Simulation summary

Formula & Space group & Functional & Result \\
\hline
Zr$_{2}$FeGe & P2$_{1}$/m & SevenNet-0 (machine-learned potential) & unit cell volume (8 atoms) 144.6 Å³ \\
Li$_{5}$Se & P$\bar{6}$2m & MACE-MPA-0 (machine-learned potential) & volume of the conventional unit cell (6 atoms) 99.56 Å³ \\
CrMo$_{3}$ & Fm$\bar{3}$m & DFT (PBE) & unit cell volume 237.1 Å³; number of atoms in the cell 16 \\
CoNiSi4 & P4/mmm & DFT (r2SCAN) & unit cell volume 75.72 Å³; number of atoms in the cell 6 \\